First-principles data

With r2SCAN + spin-orbit coupling, we obtain for Ba2PtO3 (space group Immm) a spin splitting ΔEVB of 0.00 meV, a spin-splitting coefficient αVB of 0.00 eV Å, a SOC-induced conduction-band spin splitting of 0.00 meV and a spin-splitting parameter α of the conduction band of 0.00 eV Å.
Calculations on triclinic C19H15OP (space group P-1) with r2SCAN + spin-orbit coupling yield a spin splitting ΔEVB of 0.00 meV, a spin-splitting coefficient αVB of 0.00 eV Å, a SOC-induced conduction-band spin splitting of 0.00 meV and a spin-splitting parameter α of the conduction band of 0.00 eV Å.
Calculations on monoclinic BaAs2Se4 (space group Cc) with r2SCAN + spin-orbit coupling yield a spin splitting ΔEVB of 6 meV, a spin-splitting coefficient αVB of 0.12 eV Å, a SOC-induced conduction-band spin splitting of 6 meV and a spin-splitting parameter α of the conduction band of 0.11 eV Å.
With r2SCAN + spin-orbit coupling, we obtain for monoclinic K4P2S6·4H2O (space group P21/c) a spin splitting ΔEVB of 0.00 meV, a spin-splitting coefficient αVB of 0.00 eV Å, a SOC-induced conduction-band spin splitting of 0.00 meV and a spin-splitting parameter α of the conduction band of 0.00 eV Å.
With r2SCAN + spin-orbit coupling, we obtain for orthorhombic Na4TlCl5 (space group Immm) a spin splitting ΔEVB of 0.00 meV, a spin-splitting coefficient αVB of 0.00 eV Å, a SOC-induced conduction-band spin splitting of 0.00 meV and a spin-splitting parameter α of the conduction band of 0.00 eV Å.
With r2SCAN + spin-orbit coupling, we obtain for orthorhombic BaAgScS3 (space group Pnma) a spin splitting ΔEVB of 0.00 meV, a spin-splitting coefficient αVB of 0.00 eV Å, a SOC-induced conduction-band spin splitting of 0.00 meV and a spin-splitting parameter α of the conduction band of 0.00 eV Å.
Calculations on orthorhombic Rb4BiH (space group Cmcm) with r2SCAN + spin-orbit coupling yield a spin splitting ΔEVB of 0.00 meV, a spin-splitting coefficient αVB of 0.00 eV Å, a SOC-induced conduction-band spin splitting of 0.00 meV and a spin-splitting parameter α of the conduction band of 0.00 eV Å.
Calculations on PtIrI6Br (space group P312) with r2SCAN + spin-orbit coupling yield a spin splitting ΔEVB of 0.00 meV, a spin-splitting coefficient αVB of 0.08 eV Å and a SOC-induced conduction-band spin splitting of 59 meV.